At the PBE level, Zr2CN [#227] shows a cell volume V (Z = 16) of 807.3 Å³ and a volume per atom of 12.61 Å³. At the vdW-DF-cx level, La2AuAgAl6 [P4mm] shows a unit-cell volume of 208.8 Å³ and a number of atoms in the cell of 10. According to PBE, 6H-silicon carbide has a unit cell volume of 125.9 Å³ and a number of formula units Z of 6. At the PET-OMat-S (machine-learned potential) level, Ag2CuSbSe4 [I-42m] shows a cell volume (16 atoms) of 424.4 Å³ and a volume per atom of 26.53 Å³. According to HISS, Cd3ZnS3Te [#160] has a unit-cell volume (hexagonal axes) of 618.2 Å³ and a number of formula units Z of 3. At the LDA level, trigonal Se [P3121] (remark: doubtful: it relaxed to a cell whose proportions differ from the given one's by over 8%) shows a unit cell volume of 68.47 Å³, a number of atoms in the cell of 3 and a volume per atom of 22.82 Å³. At the WC level, rock-salt scandium monoselenide [#225] shows a cell volume V of 160.3 Å³ and a number of formula units Z of 4. At the rigid-ion Morse (force field) level, orthorhombic SrSnO3 [Pnma] shows a conventional cell volume of 267.1 Å³, a number of atoms in the cell of 20 and a volume per atom of 13.36 Å³. According to HSEsol, AgBS2 [#115] has a unit cell volume of 62.80 Å³, a number of atoms in the cell of 4 and a volume per atom of 15.70 Å³. At the SevenNet-0 (machine-learned potential) level, gahnite (zinc aluminate) shows a volume of the conventional unit cell of 546.9 Å³ and a number of formula units Z of 8. At the HSE06 level, antifluorite potassium polonide shows a conventional cell volume of 589.7 Å³ and a number of formula units Z of 4. At the MACE-MPA-0 (machine-learned potential) level, Pt3PO4F3 [#146] shows a cell volume V (hexagonal axes) of 571.6 Å³, a number of formula units Z of 3 and a volume per atom of 17.32 Å³. According to r2SCAN+SOC, SrCu2CdSb2 [P-3m1] has a unit cell volume of 137.0 Å³ and a number of formula units Z of 1. At the PBE level, rock-salt hafnium nitride [#225] shows a cell volume (8 atoms) of 92.09 Å³. At the r2SCAN level, the lithium magnesium aluminum fluoride LiMgAlF6 [#150] shows a conventional cell volume of 268.9 Å³, a number of atoms in the cell of 27 and a volume per atom of 9.960 Å³. According to PBE+D3(BJ), WMoS4 [R3m] has a unit-cell volume (hexagonal axes) of 310.8 Å³, a number of formula units Z of 3 and a volume per atom of 17.27 Å³. According to r2SCAN, PtAgC [P3m1] has a unit-cell volume (3 atoms) of 45.75 Å³. According to PET-OMAD-S (machine-learned potential), MgAl4 [C2/m] has a volume of the conventional unit cell of 172.6 Å³ and a number of formula units Z of 2. At the PBEsol level, ZnTa2O6 [Imm2] shows a conventional cell volume of 216.4 Å³, a number of formula units Z of 2 and a volume per atom of 12.02 Å³. According to r2SCAN, the protactinium platinum germanide PaPtGe [#156] has a volume of the conventional unit cell of 60.45 Å³ and a number of atoms in the cell of 3. At the r2SCAN level, the cesium chromium arsenide CsCr3As3 [#11] shows a volume of the unit cell (Z = 2) of 356.9 Å³. At the MS2 level, L10 TaIr shows a volume of the conventional unit cell (2 atoms) of 31.11 Å³ and a volume per atom of 15.55 Å³. According to PET-OMAD-S (machine-learned potential), the barium gallium arsenide BaGa2As2 [#14] has a cell volume V of 503.1 Å³ and a number of atoms in the cell of 20. According to r2SCAN, TiFe [Pm-3m] has a volume of the conventional unit cell (Z = 1) of 25.42 Å³.